First-principles data

Within r²SCAN, BaAlGeF (space group P4/nmm, #129) is found to have an energy width ΔE of the hyperbolic window of 0.15 eV and an average interband ε₂ between 800 and 2500 nm of 2.1.

Within r²SCAN, Ca2RhGa3 (space group R-3m, #166) is found to have an energy width ΔE of the hyperbolic window of 0.00 eV and an average interband ε₂ between 800 and 2500 nm of 37.

Within r²SCAN, YAg3Ga3 (space group P2_1/m, #11) is found to have an energy width ΔE of the hyperbolic window of 0.00 eV and an average interband ε₂ between 800 and 2500 nm of 51.

Ti4PdPt (space group P4/mmm, #123) was studied in r²SCAN, where its energy width ΔE of the hyperbolic window equals 0.00 eV and its average interband ε₂ between 800 and 2500 nm equals 38.

Within r²SCAN, HoCd2 (space group P6/mmm, #191) is found to have an energy width ΔE of the hyperbolic window of 0.00 eV and an average interband ε₂ between 800 and 2500 nm of 18.

Within r²SCAN, BaNi4Sb2 (space group R-3m, #166) is found to have an energy width ΔE of the hyperbolic window of 0.00 eV and an average interband ε₂ between 800 and 2500 nm of 30.

Within r²SCAN, Sc6Pd5 (space group Cmmm, #65) is found to have an energy width ΔE of the hyperbolic window of 0.00 eV and an average interband ε₂ between 800 and 2500 nm of 34.

Within r²SCAN, ScNiIn2 (space group I4/mmm, #139) is found to have an energy width ΔE of the hyperbolic window of 0.00 eV and an average interband ε₂ between 800 and 2500 nm of 40.

Within r²SCAN, CaIrPdGe2 (space group I-4m2, #119) is found to have an energy width ΔE of the hyperbolic window of 0.00 eV and an average interband ε₂ between 800 and 2500 nm of 32.

Sr2RhZn4Ga3 (space group P-4m2, #115) was studied in r²SCAN, where its energy width ΔE of the hyperbolic window equals 0.00 eV and its average interband ε₂ between 800 and 2500 nm equals 40.

Mo4Rh5Zn (space group P4/mmm, #123) was studied in r²SCAN, where its energy width ΔE of the hyperbolic window equals 0.00 eV and its average interband ε₂ between 800 and 2500 nm equals 42.

Hf3Pd2CuZn3 (space group P-62m, #189) was studied in r²SCAN, where its energy width ΔE of the hyperbolic window equals 0.00 eV and its average interband ε₂ between 800 and 2500 nm equals 34.